DFT results

- β-Ga$_{2}$O$_{3}$/β-AlIn$_{0.5}$Ga$_{0.5}$O$_{3}$ heterojunction (substrate: β-Ga$_{2}$O$_{3}$(001)): a dielectric-dependent hybrid + SOC electron barrier from β-Ga$_{2}$O$_{3}$ into β-AlIn$_{0.5}$Ga$_{0.5}$O$_{3}$ 0.167 eV, computed band gap of β-Ga$_{2}$O$_{3}$ 5.041 eV, computed band gap of β-AlIn$_{0.5}$Ga$_{0.5}$O$_{3}$ 5.142 eV
- oxammite ((NH$_{4}$)$_{2}$C$_{2}$O$_{4}$·H$_{2}$O): r2SCAN+rVV10 stiffness coefficient c$_{11}$ 61.1 GPa, stiffness coefficient c$_{12}$ 30.0 GPa, stiffness coefficient c$_{13}$ 19.7 GPa, stiffness coefficient c$_{22}$ 70.2 GPa, stiffness coefficient c$_{23}$ 27.9 GPa, stiffness coefficient c$_{33}$ 29.0 GPa
- Na2MgTi(PO4)2(SO4) (space group Cc): HSE06 computed minimum direct energy gap 3.85 eV
- MgMoN$_{2}$ (space group P6$_{3}$/mmc, No. 194), cobalt substituting for magnesium ($\mathrm{Co_{Mg}}$), growth conditions giving the lowest defect formation energy: r2SCAN with HSE06 band edges formation energy in the 0 charge state with the Fermi level at the valence band maximum 1.13 eV, formation energy in the -1 charge state with the Fermi level at the valence band maximum 1.78 eV
- β-zirconium diiodide, electrons: HSE06 + SOC Seebeck coefficient at 900 K and a carrier concentration of 1e+18 cm⁻³ -99 uV/K, Seebeck coefficient at 900 K and a carrier concentration of 1e+19 cm⁻³ -308 uV/K, Seebeck coefficient at 900 K and a carrier concentration of 1e+20 cm⁻³ -345 uV/K, Seebeck coefficient at 900 K and a carrier concentration of 1e+21 cm⁻³ -149 uV/K
- ordered Ba$_{0.6}$Sr$_{0.4}$ (space group P2$_{1}$/m, No. 11): r2SCAN density ρ 3.08 g/cm3
- Sr2Cu(PO4)2 (space group C2/m): r2SCAN dE_g/dP 8.5 meV/GPa, computed volumetric deformation potential of the energy gap -0.61 eV, computed rate of change of the minimum vertical gap with the natural logarithm of volume -0.76 eV, volume scaling exponent of the magnetic moment 0.07, inverse volume compressibility 71.7 GPa
- SnTeSe$_{4}$ (space group C2/m, No. 12), at a temperature of 300 K: r2SCAN+rVV10 median mean free path of heat carriers 38 nm, median speed of heat-carrying phonons 1.9 km/s, median phonon lifetime (heat-carrying modes) 18 ps